Computed values

rVV10 run on Xe (Pm3̄n) (remark: without LO-TO splitting) finished: highest optical phonon frequency at Γ = 80 cm^-1
r2SCAN run on RhCoY₃ (P2₁/m) finished: V/N = 23.2 Å³ per atom
HSE06 run on Np₃KCs₂O₁₂ (R3̄m) finished: calculated Eg^dir = 2.75 eV, bandgap calculated with spin–orbit coupling (SOC) = 2.32 eV, calculated direct gap Eg,dir with spin-orbit coupling included = 2.32 eV
r2SCAN run on ReAmH₉ (P6₃/mmc) finished: americium 6d occupation number per atom = 1.4, VBM-referenced center of mass of the occupied Am 6d partial DOS = -5.81 eV, americium 5f occupation number per atom = 6.9, VBM-referenced center of mass of the occupied Am 5f partial DOS = -0.42 eV, rhenium 5d occupation number per atom = 5.9, VBM-referenced center of mass of the occupied Re 5d partial DOS = -5.36 eV
r2SCAN with HSE06 band edges run on WLi₄O₅ (P1̄), Cl(O) defect, Wyckoff position 2i (0.28, 0.01, 0.25) (remark: further charges may be stable) finished: number of singly occupied orbitals in the +1 charge state = 0.00, number of singly occupied orbitals in the 0 charge state = 1, number of singly occupied orbitals in the -1 charge state = 0.00
r2SCAN+SOC run on Sr4NiO6 (R-3c) finished: electronic band gap at the r2SCAN+SOC level = 1.59 eV
r2SCAN run on Nb₆SnS₈ (P3̄) finished: modulus of elasticity in shear = 63.5 GPa, modulus of elasticity = 158 GPa, Poisson's ratio = 0.25, mass density = 5.69 g/cm3, bulk modulus of elasticity = 102 GPa, elastic anisotropy (universal index) = 0.22
r2SCAN+rVV10 run on Bi₂SiO₅(110) deposited on Si(110), lattice match 2 finished: work of separation W_sep = 2.16 J/m², shortest interatomic distance across the interface = 1.66 Å, interface dipole potential step ΔV = -1.48 eV